Calculated properties

Crystal & Symmetry & System & Theory & Result \\
\hline
Al3Si17Sr4Zn3(11-20) surface & No. 161 & - & r²SCAN & surface energy per unit area 0.82 J m-2 \\
RbCmP4O12 & C2/c & - & r²SCAN & site-projected magnetic moment of curium 6.53 μ_B \\
AlSbTeZn(11-20) surface & No. 160 & AlSbTeZn-terminated, with AlSbTeZn beneath & r2SCAN+rVV10 & calculated surface gap 1.36 eV \\
BeTe2Zn & No. 31 & substitutional Li on the Zn site (Li_Zn), under the most favorable growth conditions for the defect & r2SCAN+rVV10 with HSE06 band edges & formation energy ΔE_f with the Fermi level at the center of the bandgap -0.31 eV \\